r2SCAN predicts that tetragonal barium strontium molybdenum oxide (BaSrMo2O8) (I-4m2, tetragonal) has a shear elastic modulus of 17.1 GPa, a Young's modulus of 46.7 GPa, a Poisson's ratio ν of 0.37, a density of 4.19 g/cm³, a bulk modulus (K) of 59.3 GPa and a universal anisotropy of 11.
r2SCAN predicts that monoclinic rubidium strontium neptunium oxide (Rb2Sr2NpO6) (C2/m, monoclinic) has an effective electron mass in the a direction of 17 m₀, an electron effective mass along the b axis of 30 m₀ and an out-of-plane (⊥ ab) electron effective mass m* of 45 m₀.